Simulation summary

According to r2SCAN+rVV10, Sr₈P₅Se (I-4) has a cell volume (Z = 2) of 787.9 Å³ and a volume per atom of 28.14 Å³.

According to r²SCAN, PdCd₈Zn₇Si₁₆P₃₂ (I-4) has a cell volume V of 2565 Å³ and a number of atoms in the cell of 128.

At the vdW-DF2 level, MgPbSn₄Se₆ (magnesium lead tin selenide) (P2/m) shows a cell volume of 362.0 Å³, a number of formula units Z of 1 and a volume per atom of 30.16 Å³.

At the r2SCAN+D3(BJ) level, sodium cyanamide (C2/m) shows a volume of the conventional unit cell of 124.7 Å³ and a number of atoms in the cell of 10.

At the r2SCAN+rVV10 level, Mg₉Se₈I₂ (P-4m2) shows a unit-cell volume (Z = 1) of 534.3 Å³.

At the HSE level, CsRbPtC₂ (cesium rubidium platinum carbide) (P3m1) shows a unit cell volume (Z = 1) of 141.0 Å³.

According to MACE-MPA-0 (machine-learned potential), Ti₃N₂O₃ (Cmc2₁) has a unit-cell volume of 379.5 Å³ and a number of formula units Z of 4.

According to r²SCAN, intermetallic CuAuSn₈ (C222) has a unit cell volume (20 atoms) of 494.8 Å³.

At the r²SCAN level, ScZrAl4 (F-43m) shows a conventional cell volume (Z = 4) of 425.7 Å³.

At the GGA-PBE level, In₆CS (P-6m2) shows a unit cell volume of 225.4 Å³ and a number of atoms in the cell of 8.

According to HSE, La₃CuSiS₇ (P6₃) has a unit-cell volume (24 atoms) of 539.8 Å³ and a volume per atom of 22.49 Å³.

At the r²SCAN level, PbLa2CuO6 (P21/c) shows a unit-cell volume (Z = 2) of 275.4 Å³.

According to GGA-PBE, Rb₃BiSbCl₉ (P3m1) has a unit cell volume (14 atoms) of 488.3 Å³.

According to GGA-PBEsol, intermetallic WMn (P4/mmm) has a cell volume of 26.32 Å³ and a number of atoms in the cell of 2.

At the r2SCAN+U level, terbium manganite (Pnma) shows a volume of the conventional unit cell of 228.8 Å³, a number of atoms in the cell of 20 and a volume per atom of 11.44 Å³.

According to r²SCAN, ScWIr₂B₂ (scandium tungsten iridium boride) (P-62m) has a volume of the conventional unit cell of 221.2 Å³ and a number of atoms in the cell of 18.

At the HSE level, MgAs₂O₆ (P-31m) shows a volume of the conventional unit cell (Z = 1) of 89.47 Å³.

At the HSE06+D3(BJ) level, Sn₂PtS₃Se₃ (P3m1) shows a volume of the conventional unit cell (Z = 1) of 193.6 Å³ and a volume per atom of 21.51 Å³.

At the r²SCAN level, intermetallic Hf₃Re₂Zn (P4/mmm) shows a cell volume V (Z = 1) of 106.3 Å³ and a volume per atom of 17.72 Å³.

According to HSE12, InB3As2Sb2 (C2) has a volume of the unit cell (16 atoms) of 301.3 Å³.

According to GGA-PBE, MnRuAs (manganese ruthenium arsenide) (P-62m) has a unit-cell volume (9 atoms) of 133.2 Å³ and a volume per atom of 14.80 Å³.

At the r²SCAN level, intermetallic ScIr₂ (P6₃/mmc) shows a volume of the unit cell of 397.4 Å³ and a number of formula units Z of 8.

According to r²SCAN, Sc₂RhSi₂ (scandium rhodium silicide) (P4/mbm) has a volume of the conventional unit cell (Z = 2) of 165.6 Å³.

According to r²SCAN, Co₈S₉Cl₆₀ (P2) has a unit cell volume (Z = 1) of 1863 Å³.

At the GGA-PBEsol level, intermetallic InW (Pm-3m) shows a unit cell volume of 35.18 Å³, a number of atoms in the cell of 2 and a volume per atom of 17.59 Å³.

According to r2SCAN+rVV10, MgSiP2 (Cm) has a cell volume of 333.1 Å³ and a number of formula units Z of 4.

At the r2SCAN+rVV10 level, Ca₂HfN₂ (calcium hafnium nitride) (R-3m) shows a volume of the conventional unit cell (hexagonal axes, 15 atoms) of 252.6 Å³ and a volume per atom of 16.84 Å³.

According to GGA-PBEsol, TiTa₂V₃C₃ (titanium tantalum vanadium carbide) (P3m1) has a cell volume of 107.9 Å³, a number of formula units Z of 1 and a volume per atom of 11.98 Å³.

At the SevenNet-0 (machine-learned potential) level, intermetallic NiAuSn (I4/mmm) shows a unit cell volume (Z = 4) of 214.1 Å³.

At the r²SCAN level, intermetallic Cu₂Pd₅ (C2/m) shows a conventional cell volume of 197.2 Å³, a number of atoms in the cell of 14 and a volume per atom of 14.08 Å³.

According to r2SCAN+rVV10, intermetallic Pb₆Bi (R-3m) has a unit-cell volume (hexagonal axes, Z = 3) of 641.6 Å³.

At the GGA-PBEsol level, CuInSi2O6 (C2/c) shows a unit cell volume (Z = 4) of 574.1 Å³.